Calculated properties

cubic cesium cadmium bromide was studied in PET-OMAD-S (machine-learned potential), where its volume of the conventional unit cell (5 atoms) equals 164.9 Å³ and its volume per atom equals 32.98 Å³. Within r²SCAN+rVV10, Cs2LuScS4 (space group P-3m1) is found to have a volume of the conventional unit cell of 210.8 Å³ and a number of atoms in the cell of 8. NaCl-type holmium nitride was studied in BLYP, where its volume of the conventional unit cell equals 119.7 Å³ and its number of formula units Z equals 4. Within r2SCAN, Sr2Ge2Si (space group C2/m) is found to have a volume of the conventional unit cell (20 atoms) of 522.6 Å³. Within r2SCAN, LaAcRh4 (space group F-43m) is found to have a volume of the conventional unit cell of 461.0 Å³ and a number of atoms in the cell of 24. Ga3AlP4 (space group Amm2) was studied in SOGGA11, where its volume of the conventional unit cell equals 325.9 Å³ and its number of formula units Z equals 2. CuMn5O8 (space group I-4m2) was studied in r2SCAN, where its volume of the conventional unit cell equals 300.4 Å³, its number of formula units Z equals 2 and its volume per atom equals 10.73 Å³. chalcopyrite copper gallium diselenide was studied in HSE06, where its volume of the conventional unit cell equals 354.7 Å³, its number of atoms in the cell equals 16 and its volume per atom equals 22.17 Å³. La4Se3S (space group Pm-3m) was studied in r2SCAN, where its volume of the conventional unit cell equals 222.0 Å³ and its number of formula units Z equals 1. Within PET-MAD-S 1.6 (machine-learned potential), GeSb2Se2Te2 (space group I-4m2) is found to have a volume of the conventional unit cell of 414.1 Å³ and a number of formula units Z of 2. Within r²SCAN+U, CoTiAs2O6 (space group C2/c) is found to have a volume of the conventional unit cell of 520.0 Å³ and a number of formula units Z of 4. B1 lutetium nitride was studied in RPBE, where its volume of the conventional unit cell equals 110.7 Å³ and its number of atoms in the cell equals 8. Within SCAN, TaWCo6 (space group P4/mmm) (remark: doubtful) is found to have a volume of the conventional unit cell of 91.46 Å³ and a number of atoms in the cell of 8. Within r2SCAN, AsTeO5 (space group C2/c) is found to have a volume of the conventional unit cell of 407.7 Å³, a number of formula units Z of 4 and a volume per atom of 14.56 Å³. Within r2SCAN, K3In3Bi2 (space group P-6m2) (remark: doubtful: the k-mesh, or the interpolation on it, may be too coarse) is found to have a volume of the conventional unit cell of 306.5 Å³ and a number of formula units Z of 1. HfTiPt9In (space group I4/mmm) was studied in PET-OMAD-S (machine-learned potential), where its volume of the conventional unit cell (48 atoms) equals 743.4 Å³ and its volume per atom equals 15.49 Å³. Within r2SCAN, CuPt7Au (space group Imm2) is found to have a volume of the conventional unit cell (18 atoms) of 273.6 Å³. Within AM05, TiZr2V (space group F-43m) is found to have a volume of the conventional unit cell (Z = 4) of 293.7 Å³ and a volume per atom of 18.35 Å³. Li8SrGa (space group Fm-3m) was studied in r2SCAN, where its volume of the conventional unit cell equals 1026 Å³ and its number of formula units Z equals 4. Within r2SCAN, CsIr2GeSi (space group I4mm) is found to have a volume of the conventional unit cell of 246.4 Å³ and a number of atoms in the cell of 10. Within r2SCAN, MgMo6Se8 (space group P-1) is found to have a volume of the conventional unit cell (Z = 2) of 633.3 Å³. VCr5Mo (space group P21/m) was studied in r2SCAN, where its volume of the conventional unit cell equals 170.4 Å³ and its number of formula units Z equals 2. BC2N (space group P2221) was studied in PET-MAD-S 1.6 (machine-learned potential), where its volume of the conventional unit cell (Z = 2) equals 46.84 Å³. Within r²SCAN+rVV10, Pt3CTe (space group Pm) is found to have a volume of the conventional unit cell of 1072 Å³, a number of formula units Z of 12 and a volume per atom of 17.87 Å³. SnSi6 (space group Cmmm) was studied in r2SCAN, where its volume of the conventional unit cell equals 3266 Å³, its number of formula units Z equals 22 and its volume per atom equals 21.21 Å³. MgZn5Se6 (space group Pmm2) was studied in PET-OMAD-S (machine-learned potential), where its volume of the conventional unit cell equals 275.6 Å³ and its number of atoms in the cell equals 12. Ti2Tc3 (space group I4/mmm) was studied in r2SCAN, where its volume of the conventional unit cell (Z = 2) equals 147.3 Å³. Within rVV10, Ge4SF6 (space group R3) is found to have a volume of the conventional unit cell (hexagonal axes) of 570.9 Å³ and a number of atoms in the cell of 33. Within PET-OMat-S (machine-learned potential), La2RhNi2 (space group Immm) is found to have a volume of the conventional unit cell of 198.5 Å³ and a number of atoms in the cell of 10. Within PET-OMat-S (machine-learned potential), AlBiTe (space group Cmc21) is found to have a volume of the conventional unit cell (Z = 4) of 415.9 Å³. GeSi2N4 (space group Pm) was studied in PBE, where its volume of the conventional unit cell equals 158.2 Å³ and its number of atoms in the cell equals 14. Within r2SCAN, TaNbAsP (space group Cm) is found to have a volume of the conventional unit cell of 266.4 Å³, a number of formula units Z of 4 and a volume per atom of 16.65 Å³.